Calculated properties

[r2SCAN] barium scandium oxide Ba₂ScO₄ (I4/mmm, tetragonal): magnetic moment per atom = 0.14 μ_B/atom
[r2SCAN+D4] BN (Fmm2, orthorhombic): magnetic moment per atom = 0.00 μ_B/atom
[r2SCAN+rVV10] palladium vanadium telluride PdVTe₅ (Cmcm, orthorhombic): magnetic moment per atom = 0.00 μ_B/atom
[r2SCAN] Fe3Pd4Cu (I4/mmm): magnetic moment per atom = 1.39 μ_B/atom
[r2SCAN] intermetallic Ta₃MnRu₄ (Pmmm, orthorhombic): magnetic moment per atom = 0.02 μ_B/atom
[PBEsol] intermetallic Pd₆NiAg (P4/mmm, tetragonal), uniaxial strain ∥ [001]: -0.5% (remark: doubtful): magnetic moment per atom = 0.16 μ_B/atom
[r2SCAN+U] CeBiO2Cl2 (P4mm): magnetic moment per atom = 0.17 μ_B/atom
[r2SCAN+rVV10] cobalt bromide CoBr₂ (Pnnm, orthorhombic): magnetic moment per atom = 0.00 μ_B/atom
[r2SCAN+rVV10] AlPTe₄ (P4̄2c, tetragonal): magnetic moment per atom = 0.00 μ_B/atom
[r2SCAN+rVV10] cesium plutonium sulfide Cs₃PuS₃ (P1̄, triclinic): magnetic moment per atom = 0.00 μ_B/atom
[r2SCAN+rVV10] rubidium rhenium chloride RbReCl₆ (R3̄, rhombohedral): magnetic moment per atom = 0.25 μ_B/atom
[r2SCAN] intermetallic NbMn₄Ru (F4̄3m, cubic): magnetic moment per atom = 0.00 μ_B/atom
[BEEF-vdW] CdNiC₂O₆ (R3̄, rhombohedral): magnetic moment per atom = 0.20 μ_B/atom
[r2SCAN] calcium lanthanum ruthenium oxide Ca₂LaRuO₆ (Pc, monoclinic): magnetic moment per atom = 0.00 μ_B/atom
[r2SCAN] NbFeB (P-62m): magnetic moment per atom = 0.12 μ_B/atom
[PBEsol+SOC] beta-MnB, +1.5% isotropic strain within the (010) plane: magnetic moment per atom = 0.95 μ_B/atom [expt.: unstrained MnB (Pnma): saturation moment per atom 0.96 μB]
[r2SCAN] BaMn3As3 (P63/m): magnetic moment per atom = 0.00 μ_B/atom
[r2SCANh] Na₂ZnGeO₄ (Pc, monoclinic): magnetic moment per atom = 0.00 μ_B/atom
[LDA] FeCo2AlC (P4/mmm), +2% biaxial strain in the (100) plane: magnetic moment per atom = 0.15 μ_B/atom
[r2SCAN] intermetallic Y₈Pd₂Pt (C2/m, monoclinic): magnetic moment per atom = 0.06 μ_B/atom
[r2SCAN+rVV10] Ta₂VSe₄S₂ (R3m, rhombohedral): magnetic moment per atom = 0.29 μ_B/atom
[LDA] Sc6MnZnN2 (R32): magnetic moment per atom = 0.36 μ_B/atom
[r2SCAN] scandium nickel ruthenium phosphide ScNiRuP₂ (I4̄m2, tetragonal): magnetic moment per atom = 0.04 μ_B/atom
[r2SCAN] GaAlF6 (R32): magnetic moment per atom = 0.00 μ_B/atom
[LAK] intermetallic ZrAu₂ (I4/mmm, tetragonal): magnetic moment per atom = 0.12 μ_B/atom
[r2SCAN] La2Al2Sn (Cmcm): magnetic moment per atom = 0.00 μ_B/atom
[r2SCAN+U] Pb₂Bi₂NiTi₃O₁₂ (P1, triclinic): magnetic moment per atom = 0.00 μ_B/atom
[r2SCAN] intermetallic CrFeIr₂ (Pmmm, orthorhombic), +3% isotropic strain within the (001) plane: magnetic moment per atom = 1.49 μ_B/atom
[r2SCAN+rVV10] indium tin iodide InSn₃I₈ (R3̄m, rhombohedral): magnetic moment per atom = 0.00 μ_B/atom
[r2SCAN+U+rVV10] cobalt tantalum molybdenum oxide Co₆Ta₂Mo₂O₁₇ (R32, rhombohedral): magnetic moment per atom = 0.00 μ_B/atom
[PBEsol] CoAg3 (Pm-3m) (remark: doubtful): magnetic moment per atom = 0.35 μ_B/atom
[LAK] NbMoSi₄C₆ (P3m1, trigonal): magnetic moment per atom = 0.07 μ_B/atom